{"compound": "Y2S2Te", "space_group": "Immm", "method": "hybrid DFT (HSE06)", "volume of the unit cell (10 atoms) [Å³]": 301.8, "volume per atom [Å³]": 30.18}
{"compound": "Rb3Sb2Br9", "space_group": "#164", "method": "r2SCAN+D4", "unit-cell volume (Z = 1) [Å³]": 511.6}
{"compound": "KFeB3As", "space_group": "#139", "method": "DFT (r2SCAN)", "unit cell volume [Å³]": 334.8, "number of atoms in the cell": 24}
{"compound": "Ac4C2Cl5", "space_group": "C2/m", "method": "DFT (r2SCAN)", "conventional cell volume (22 atoms) [Å³]": 600.4, "volume per atom [Å³]": 27.29}
{"compound": "CuCo2Ni", "space_group": "P-6m2", "method": "PET-OMat-S (machine-learned potential)", "volume of the conventional unit cell (4 atoms) [Å³]": 44.32}
{"compound": "Sn2ZrTiO6", "space_group": "#123", "method": "DFT (PBEsol)", "unit cell volume [Å³]": 130.2, "number of atoms in the cell": 10}
{"compound": "HfNbNi", "space_group": "#46", "method": "SevenNet-0 (machine-learned potential)", "conventional cell volume (Z = 4) [Å³]": 202.1}
{"compound": "CsCdNbTe4", "space_group": "#82", "method": "DFT (r2SCAN)", "unit cell volume (Z = 2) [Å³]": 570.6, "volume per atom [Å³]": 40.76}
{"compound": "Ti8InPbSn2", "space_group": "#44", "method": "DFT (r2SCAN)", "cell volume [Å³]": 442.4, "number of formula units Z": 2, "volume per atom [Å³]": 18.44}
{"compound": "NaCaNdF6", "space_group": "P3", "method": "r2SCAN0", "unit cell volume (Z = 1) [Å³]": 114.0, "volume per atom [Å³]": 12.67}
{"compound": "Tl2CuAuI6", "space_group": "#139", "method": "hybrid DFT (HSE06)", "unit cell volume [Å³]": 783.4, "number of formula units Z": 2, "volume per atom [Å³]": 39.17}
{"compound": "KBa2PuO6", "space_group": "#14", "method": "r2SCAN+U", "unit cell volume [Å³]": 353.4, "number of formula units Z": 2}
{"compound": "Gd2Zn2Cu", "space_group": "#12", "method": "HISS", "unit cell volume [Å³]": 434.3, "number of atoms in the cell": 20, "volume per atom [Å³]": 21.72}
{"compound": "Mn2Zn3Sb4", "space_group": "P-3m1", "method": "r2SCAN+rVV10", "cell volume V (Z = 2) [Å³]": 388.6}
{"compound": "Sn3Sb2Te2", "space_group": "#166", "method": "DFT (r2SCAN)", "unit cell volume (hexagonal axes) [Å³]": 638.8, "number of atoms in the cell": 21}
{"compound": "Ga3Al4Sb7", "space_group": "#119", "method": "PET-MAD-S 1.6+D3(BJ) (machine-learned potential)", "unit cell volume [Å³]": 806.4, "number of atoms in the cell": 28}
{"compound": "Hf2CN", "space_group": "#12", "method": "PET-OMAD-S (machine-learned potential)", "unit cell volume (16 atoms) [Å³]": 189.0}
{"compound": "KMo2O4", "space_group": "#2", "method": "hybrid DFT (HSE06)", "unit-cell volume (14 atoms) [Å³]": 191.0}
{"compound": "In2GeHfO7", "space_group": "#8", "method": "DFT (PBEsol)", "conventional cell volume [Å³]": 308.3, "number of atoms in the cell": 22}
{"compound": "Sm2Ti2O5S2", "space_group": "#139", "method": "DFT (r2SCAN)", "unit-cell volume [Å³]": 337.3, "number of atoms in the cell": 22, "volume per atom [Å³]": 15.33}
{"compound": "AuAg2In", "space_group": "I4/mmm", "method": "mBEEF", "unit cell volume [Å³]": 145.3, "number of formula units Z": 2, "volume per atom [Å³]": 18.16}
{"compound": "RbAu3S2", "space_group": "#12", "method": "DFT (PBEsol)", "unit cell volume (24 atoms) [Å³]": 647.1}
{"compound": "Cd2SbI", "space_group": "P41212", "method": "r2SCAN+rVV10", "volume of the unit cell [Å³]": 633.4, "number of atoms in the cell": 16}
{"compound": "B3GaP4", "space_group": "#156", "method": "HISS+SOC", "unit cell volume (Z = 1) [Å³]": 107.0}